Computed values

Formula	Space group	Functional	Cell volume V [Å³]	Number of atoms in the cell
SrHfGeO5	C2/c	DFT-r2SCAN	447.4	32